{"compound": "Sm2O2(CO3)", "space_group": "Cmcm", "method": "r²SCAN shifted to the HSE06 gap", "remark": "4f levels left out", "direct absorption edge (α = 1 μm⁻¹) [eV]": 6.16, "theoretical optical absorption onset relative to Eg [eV]": 0.45, "direct absorption edge (α = 10 μm⁻¹) [eV]": 6.97, "α_dir(589 nm) [per μm]": 0.00, "theoretical maximum power conversion efficiency of a 0.5 μm thick solar cell from direct absorption [%]": 0.0}
{"compound": "Br5CsK2Mg", "space_group": "Immm, #71", "method": "r²SCAN+rVV10 shifted to the HSE06 gap", "direct absorption edge (α = 1 μm⁻¹) [eV]": 5.32, "theoretical optical absorption onset relative to Eg [eV]": 0.20, "direct absorption edge (α = 10 μm⁻¹) [eV]": 6.22, "α_dir(589 nm) [per μm]": 0.00, "theoretical maximum power conversion efficiency of a 0.5 μm thick solar cell from direct absorption [%]": 0.0}
{"compound": "BiSc(BO3)2", "space_group": "R-3", "method": "r²SCAN shifted to the HSE06 gap + spin-orbit coupling", "direct absorption edge (α = 1 μm⁻¹) [eV]": 4.50, "theoretical optical absorption onset relative to Eg [eV]": 0.16, "direct absorption edge (α = 10 μm⁻¹) [eV]": 4.53, "α_dir(589 nm) [per μm]": 0.00, "theoretical maximum power conversion efficiency of a 0.5 μm thick solar cell from direct absorption [%]": 0.0}
{"compound": "tetragonal perovskite NaO3Ta", "method": "r²SCAN shifted to the HSE06 gap", "direct absorption edge (α = 1 μm⁻¹) [eV]": 4.58, "theoretical optical absorption onset relative to Eg [eV]": 0.79, "direct absorption edge (α = 10 μm⁻¹) [eV]": 4.74, "α_dir(589 nm) [per μm]": 0.00, "theoretical maximum power conversion efficiency of a 0.5 μm thick solar cell from direct absorption [%]": 0.0}
{"compound": "BaCaO4", "space_group": "P-1, #2", "method": "r²SCAN shifted to the HSE06 gap", "direct absorption edge (α = 1 μm⁻¹) [eV]": 4.96, "theoretical optical absorption onset relative to Eg [eV]": 0.32, "direct absorption edge (α = 10 μm⁻¹) [eV]": 5.49, "α_dir(589 nm) [per μm]": 0.00, "theoretical maximum power conversion efficiency of a 0.5 μm thick solar cell from direct absorption [%]": 0.0}
{"compound": "CsKNp2O7", "space_group": "P4/mmm", "method": "r²SCAN shifted to the HSE06 gap", "direct absorption edge (α = 1 μm⁻¹) [eV]": 3.90, "theoretical optical absorption onset relative to Eg [eV]": 0.71, "direct absorption edge (α = 10 μm⁻¹) [eV]": 3.98, "α_dir(589 nm) [per μm]": 0.00, "theoretical maximum power conversion efficiency of a 0.5 μm thick solar cell from direct absorption [%]": 0.4}
{"compound": "Hf3O8Sn", "space_group": "P2, #3", "method": "r²SCAN shifted to the HSE06 gap", "direct absorption edge (α = 1 μm⁻¹) [eV]": 5.79, "theoretical optical absorption onset relative to Eg [eV]": 0.28, "direct absorption edge (α = 10 μm⁻¹) [eV]": 6.13, "α_dir(589 nm) [per μm]": 0.00, "theoretical maximum power conversion efficiency of a 0.5 μm thick solar cell from direct absorption [%]": 0.0}
{"compound": "Ba4LaNb3O15Ti", "space_group": "P3m1, #156", "method": "r²SCAN shifted to the HSE06 gap", "direct absorption edge (α = 1 μm⁻¹) [eV]": 4.37, "theoretical optical absorption onset relative to Eg [eV]": 0.27, "direct absorption edge (α = 10 μm⁻¹) [eV]": 4.62, "α_dir(589 nm) [per μm]": 0.00, "theoretical maximum power conversion efficiency of a 0.5 μm thick solar cell from direct absorption [%]": 0.0}